AgInGeS₄ [No. 82]; PBEsol; volume of the unit cell (Z = 2): 333.4 Å³
MnRu₂Ga intermetallic [No. 166]; HSE06; volume of the unit cell (hexagonal axes, Z = 3): 160.6 Å³; volume per atom: 13.38 Å³